Simulation summary

## hexagonal Zr₄InPN₂ (space group P6̄m2)
r2SCAN results
electrons per atom (filled shells, Zr 4d): 2.8
band centre from the Fermi level (filled shells, Zr 4d): -3.16 eV
electrons per atom (filled shells, In 5s): 1.2
band centre from the Fermi level (filled shells, In 5s): -5.73 eV
electrons per atom (filled shells, In 5p): 2.2
band centre from the Fermi level (filled shells, In 5p): -2.71 eV

## BaMnF5 (space group C2/c)
r²SCAN+U results
electrons per atom (filled shells, Ba 5p): 6.0
band centre from the valence band top (filled shells, Ba 5p): -10.19 eV
electrons per atom (filled shells, Mn 3d): 4.8
band centre from the valence band top (filled shells, Mn 3d): -3.21 eV
electrons per atom (filled shells, F 2p): 5.7
band centre from the valence band top (filled shells, F 2p): -3.16 eV

## orthorhombic Nd₃RuO₇ (space group Amm2)
r2SCAN results
electrons per atom (filled shells, Nd 5d): 1.2
band centre from the valence band top (filled shells, Nd 5d): -2.62 eV
electrons per atom (filled shells, Ru 4d): 5.5
band centre from the valence band top (filled shells, Ru 4d): -4.01 eV
electrons per atom (filled shells, O 2p): 4.9
band centre from the valence band top (filled shells, O 2p): -2.28 eV

## C10H18 (space group P21/c)
r²SCAN+rVV10 results
electrons per atom (filled shells, C 2p): 3.2
band centre from the valence band top (filled shells, C 2p): -4.03 eV
electrons per atom (filled shells, H 1s): 0.7
band centre from the valence band top (filled shells, H 1s): -4.50 eV

## orthorhombic Sc₄GeSiN (space group Cmcm)
r2SCAN results
electrons per atom (filled shells, Sc 3d): 1.7
band centre from the Fermi level (filled shells, Sc 3d): -2.68 eV
electrons per atom (filled shells, Ge 4s): 1.5
band centre from the Fermi level (filled shells, Ge 4s): -8.84 eV
electrons per atom (filled shells, Ge 4p): 3.5
band centre from the Fermi level (filled shells, Ge 4p): -2.48 eV

## monoclinic ordered LiBr₀.₂Cl₀.₈ (space group C2/m)
r2SCAN results
electrons per atom (filled shells, Br 4p): 5.7
band centre from the valence band top (filled shells, Br 4p): -1.27 eV
electrons per atom (filled shells, Cl 3p): 5.8
band centre from the valence band top (filled shells, Cl 3p): -1.96 eV

## monoclinic Ni₃Pt (space group C2/m)
r2SCAN results
electrons per atom (filled shells, Ni 3d): 8.8
band centre from the Fermi level (filled shells, Ni 3d): -2.19 eV
electrons per atom (filled shells, Pt 5d): 9.0
band centre from the Fermi level (filled shells, Pt 5d): -4.03 eV

## monoclinic KCuPdS₅ (space group P2₁/m)
r2SCAN results
electrons per atom (filled shells, S 3p): 4.4
band centre from the valence band top (filled shells, S 3p): -3.98 eV